Calculated properties

## Ca₅PbSe₆ (space group C2/m)
r2SCAN+rVV10 results
volume of the conventional unit cell: 634.3 Å³
number of formula units Z: 2

## HfSnO₄ (space group I4₁/a)
BEEF-vdW results
cell volume V (24 atoms): 281.0 Å³